Compound & Space group & Functional & Calculated single-spin-channel band gap [eV] \\
\hline
trigonal CaBiOsO$_6$ & P-31c & HSE06 & 1.98 \\
K5Pu3O12 & P-62m & HSE06 & 3.79 \\
Cs3CeNp3S8 & R-3m & HSE06 & 3.44 \\
Na4Mn3TiSe8 & R-3m & HSE06 & 1.83 \\
trigonal Sr$_3$Fe$_2$TiO$_9$ & P-3m1 & HSE06 & 2.22 \\
cubic CuMn$_4$GaSe$_8$ & F-43m & HSE06 & 0.83 \\
Ce2VZnAs2O2 & P-4m2 & HSE06 & 2.19 \\
rhombohedral gadolinium nickelate & R-3c & HSE06 & 3.99 \\
CoTi4Se8 & C2/m & HSE06 & 0.58 \\
SrLa3Mn4O12 & Im-3m & HSE06 & 4.52 \\
orthorhombic CuPd$_2$F$_{11}$ & Ibam & HSE06 & 3.74 \\
trigonal Ba$_3$Sc$_2$NbO$_9$ & P-3m1 & HSE06 & 4.76 \\